First-principles data

We ran DFT-r2SCAN on CaZnW2O8 (space group I-4) (remark: doubtful) and found that its harmonic average of the effective mass of holes over crystal directions is 2.053 m_0.
We ran DFT-r2SCAN on rhombohedral potassium hexafluorobromate (space group R-3m) and found that its harmonic average of the effective mass of holes over crystal directions is 2.825 m_0.
We ran mBEEF on rhombohedral CuYS2 (space group R-3m) and found that its harmonic average of the effective mass of holes over crystal directions is 0.711 m_0.
We ran DFT-HSE06 on monoclinic ordered Si0.5Ge0.5O2 (space group P21) ((4,4) superlattice) and found that its harmonic average of the effective mass of holes over crystal directions is 3.495 m_0.
When trigonal GaAlAg2O4 (space group P-3m1) ((1,1) superlattice) is calculated with DFT-r2SCAN (remark: doubtful), the harmonic average of the effective mass of holes over crystal directions is 2.513 m_0.
We ran revTPSS on orthorhombic Na2GeBr2Cl2 (space group Cmmm) and found that its harmonic average of the effective mass of holes over crystal directions is 1.155 m_0.
We ran DFT-r2SCAN on monoclinic InTlCs2O4 (space group P2/m) (remark: doubtful) and found that its harmonic average of the effective mass of holes over crystal directions is 1.147 m_0.
We ran WC on tetragonal ZnHgCdMgS4 (space group I-4) and found that its harmonic average of the effective mass of holes over crystal directions is 0.415 m_0.
When monoclinic VMg4PAs6 (space group Cm) is calculated with DFT-HSE06 (remark: doubtful), the harmonic average of the effective mass of holes over crystal directions is 0.652 m_0.
We ran sX-LDA on trigonal ZnSr2O3 (space group P-3m1) (remark: doubtful) and found that its harmonic average of the effective mass of holes over crystal directions is 1.067 m_0.
When monoclinic BiK2SbO4 (space group C2) is calculated with r2SCAN+D3(BJ), the harmonic average of the effective mass of holes over crystal directions is 1.593 m_0.
We ran DFT-r2SCAN on SnPbInI7 (space group Cm) (remark: doubtful: two programs disagree under PBEsol) and found that its harmonic average of the effective mass of holes over crystal directions is 1.126 m_0.
We ran DFT-PBEsol on monoclinic Au2Rb5KBr4 (space group C2/m) (remark: doubtful) and found that its harmonic average of the effective mass of holes over crystal directions is 2.457 m_0.
When α-nickel molybdate ((100)-plane biaxial strain: +0.8%) is calculated with DFT-HSE06 (remark: doubtful), the harmonic average of the effective mass of holes over crystal directions is 1.755 m_0.
When tetragonal PtTiO4 (space group I41md) is calculated with DFT-HSE06, the harmonic average of the effective mass of holes over crystal directions is 1.449 m_0.
When orthorhombic AuZnRbS2 (space group Cmme) is calculated with DFT-r2SCAN (remark: doubtful), the harmonic average of the effective mass of holes over crystal directions is 0.421 m_0.
When rhombohedral CSbO3 (space group R-3m) is calculated with DFT (LDA) (remark: doubtful), the harmonic average of the effective mass of holes over crystal directions is 0.446 m_0.
We ran DFT-r2SCAN on tetragonal Pd4Zr3P2As2 (space group I-42m) and found that its harmonic average of the effective mass of holes over crystal directions is 0.317 m_0.
We ran DFT-r2SCAN on MgCdZn2S4 (space group I-42m) and found that its harmonic average of the effective mass of holes over crystal directions is 0.486 m_0.
When trigonal LaLiS2 (space group P-3m1) is calculated with DFT-r2SCAN (remark: doubtful), the harmonic average of the effective mass of holes over crystal directions is 0.802 m_0.
When cubic VKCl6 (space group F-43m) (ε = +2% along [111], all other strain components zero) is calculated with DFT-PBEsol (remark: doubtful), the harmonic average of the effective mass of holes over crystal directions is 1.569 m_0.
We ran DFT-r2SCAN on RbKS (space group P42/mmc) and found that its harmonic average of the effective mass of holes over crystal directions is 2.676 m_0.
When PbZrSi2O7 (space group C2) is calculated with DFT-HSE06 (remark: doubtful), the harmonic average of the effective mass of holes over crystal directions is 1.733 m_0.
We ran MS2 on trigonal HfP2O6Cl2 (space group P-3m1) and found that its harmonic average of the effective mass of holes over crystal directions is 4.733 m_0.
We ran PBEsol+D3(BJ) on triclinic GaCsCl3 (space group P-1) and found that its harmonic average of the effective mass of holes over crystal directions is 1.882 m_0.
We ran DFT-PBEsol on monoclinic Tl3Cs2Cl5 (space group C2/m) (remark: doubtful) and found that its harmonic average of the effective mass of holes over crystal directions is 1.864 m_0.
We ran rev-vdW-DF2 on Ac2SiI2 (space group P-3m1) (+2% biaxial strain in the (0001) plane) and found that its harmonic average of the effective mass of holes over crystal directions is 0.494 m_0, its E_strained − E_unstrained is 5.760 meV atom⁻¹ and its mean in-plane stress σ∥ (positive = tensile) is 1.116 GPa.
We ran DFT-PBEsol on cubic InCuC4N4 (space group P-43m) (remark: doubtful) and found that its harmonic average of the effective mass of holes over crystal directions is 5.533 m_0.
When orthorhombic SnCdRbCsTe4 (space group I222) is calculated with DFT (LDA), the harmonic average of the effective mass of holes over crystal directions is 0.505 m_0.
We ran DFT-r2SCAN on monoclinic lanthanum disilicate (space group P21) (remark: doubtful) and found that its harmonic average of the effective mass of holes over crystal directions is 2.805 m_0.
We ran DFT-r2SCAN on monoclinic SnHfSr2Ba2S8 (space group Pm) (remark: doubtful) and found that its harmonic average of the effective mass of holes over crystal directions is 0.822 m_0.
We ran DFT-PBEsol on monoclinic ZrHf2Pb2O8 (space group C2/m) (under 20 GPa pressure) (remark: doubtful) and found that its harmonic average of the effective mass of holes over crystal directions is 0.754 m_0.